DFT results

Cs5As2Br12 (R-3m); r2SCAN+rVV10; convex hull distance ΔE_hull 50 meV/atom; energy of cohesion 2.77 eV atom⁻¹; Fermi-level density of states 0.49 per eV per atom; band value of the electronic specific heat coefficient 22.0 mJ/(mol K²); calculated density 4.01 g/cc
NbMnRuAl (F-43m); PBEsol+DMFT; Sommerfeld coefficient γ 23.360 mJ/(mol K²)